1. Mg2TeO5 in C2/c: the RPA on formation and cohesion (on r2SCAN's orbitals) RPA cohesive energy 4.34 eV atom⁻¹